Computed values

r²SCAN+rVV10 run on ZnGa₂Te₄ (zinc gallium telluride) [P4̄2m] finished: electron effective mass = 0.29 mₑ
r²SCAN+rVV10 run on Rb3Dy2TmTe6 [C2/m] finished: electron effective mass = 0.48 mₑ
r²SCAN+rVV10 run on RbBr·H2O [Pmma] finished: electron effective mass = 0.45 mₑ
r²SCAN+rVV10 run on (PCl4)(ICl2) [P-421m] finished: electron effective mass = 2.60 mₑ